Calculated properties

With r²SCAN+rVV10, we obtain for CaF2 (Fm-3m) a total spin moment of 0.00 μB per formula unit.

With PBEsol, we obtain for CaPtAl4Si2 (P-3m1) a total spin moment of 0.00 μB per formula unit.

Calculations on orthorhombic YNiSi2 (Cmcm) with r²SCAN+rVV10 yield a net magnetic moment of 0.00 μB/formula unit.

With r²SCAN+rVV10, we obtain for Cd2Pb2Sb3 (C2/m) a net magnetic moment of 0.00 μB per formula unit.

Calculations on rhombohedral Sm3AlO6 (R-3) with r2SCAN (remark: 4f moments left out) yield a magnetic moment per formula unit of 0.00 μB.

With r2SCAN, we obtain for K3DyF6 (P-3m1) (remark: 4f moments left out) a magnetic moment of 0.00 μB/formula unit.

Calculations on tetragonal HfRh2Fe (P4/mmm) with PBEsol+SOC (remark: not the ground state) yield a magnetic moment per formula unit of 3.60 μB.

Calculations on trigonal LiZr3Te6 (P-3m1) with r²SCAN+rVV10 yield a net moment of 0.00 μB per formula unit.